First-principles data

At the r²SCAN shifted to the HSE06 gap level, K2Sn2O3 in No. 199 shows a n_∞ of 2.13, a high-frequency dielectric constant of 4.54, a RI at 589 nm of 2.39, a direct-transition absorption onset at α = 1 × 10⁴ cm⁻¹ of 1.91 eV, a theoretical absorption edge offset above E_g of 0.05 eV and a direct-transition absorption onset at α = 10 × 10⁴ cm⁻¹ of 3.03 eV.
According to r2SCAN, the (0001) surface of BaHf6N8 in P-31m has an E_surf of 0.63 J/m².
At the r²SCAN+U level, MgMnB2O5 in No. 2 shows a square root of the per-axis mean-square displacement (MSD) of Mg at 0 K of 0.050 angstrom, a square root of the per-axis mean-square displacement (MSD) of Mn at 0 K of 0.044 angstrom, a square root of the per-axis mean-square displacement (MSD) of B at 0 K of 0.052 angstrom and a square root of the per-axis mean-square displacement (MSD) of O at 0 K of 0.057 angstrom.
According to r2SCAN, ZrPd4Sn in No. 65 has a Fermi-level density of states of 0.41 per eV per atom.